Calculated properties

alpha-RbN3 (I4/mcm, no. 140)
functional: DFT (r2SCAN)
CV,m at 50 K: 32.4 J/(mol K)
CV,m at 100 K: 53.6 J/(mol K)
CV,m at 200 K: 66.0 J/(mol K)
CV,m at 298 K: 72.8 J/(mol K)
CV,m at 600 K: 84.8 J/(mol K)
CV,m at 1000 K: 92.0 J/(mol K)

MnRhAs6 (C2/m, no. 12)
functional: DFT (r2SCAN)
energy above hull (E_hull): 42 meV per atom
crystal binding energy relative to isolated atoms: 3.55 eV per atom
electronic density of states at the Fermi level N(EF): 0.30 per eV per atom
band-structure Sommerfeld coefficient γ_band: 5.68 mJ/(mol K²)
crystallographic density Dx: 6.48 g/cm³

CuMnSeS (R3m)
functional: DFT (r2SCAN)
energy above hull (E_hull): 38 meV per atom
crystal binding energy relative to isolated atoms: 3.78 eV per atom
electronic density of states at the Fermi level N(EF): 0.49 per eV per atom
band-structure Sommerfeld coefficient γ_band: 4.60 mJ/(mol K²)
crystallographic density Dx: 4.62 g/cm³

Hf6O (P-31m)
functional: DFT (r2SCAN)
energy above hull (E_hull): 10 meV per atom
crystal binding energy relative to isolated atoms: 6.71 eV per atom
electronic density of states at the Fermi level N(EF): 0.43 per eV per atom
band-structure Sommerfeld coefficient γ_band: 7.14 mJ/(mol K²)
crystallographic density Dx: 13.25 g/cm³
formation energy with SOC: -0.853 eV per atom